According to r2SCAN with HSE06 band edges, a B dopant on a C site (B(C)) in 6H-carborundum (2b site (1/3, 2/3, 0.04)) has a number of singly occupied orbitals in the +1 charge state of 0.00, a number of singly occupied orbitals in the 0 charge state of 1 and a number of singly occupied orbitals in the -1 charge state of 0.00. According to r2SCAN with HSE06 band edges, a vacancy on the Ge sublattice (V(Ge)) in olivine-type Mg2GeS4 (remark: further charges may be stable) has a number of singly occupied orbitals in the +2 charge state of 0.00, a number of singly occupied orbitals in the +1 charge state of 1, a number of singly occupied orbitals in the 0 charge state of 0.00, a number of singly occupied orbitals in the -3 charge state of 1 and a number of singly occupied orbitals in the -4 charge state of 0.00. According to r2SCAN with HSE06 band edges, interstitial H in brannerite-type CdV2O6 (space group C2/m) has a number of singly occupied orbitals in the +1 charge state of 0.00 and a number of singly occupied orbitals in the 0 charge state of 1. According to r2SCAN with HSE06 band edges, a Mo dopant on a vanadium site (Mo(V)) in HfV2O7 (hafnium vanadate) (space group Pa-3) (remark: further charges may be stable) has a number of singly occupied orbitals in the +1 charge state of 0.00 and a number of singly occupied orbitals in the 0 charge state of 1.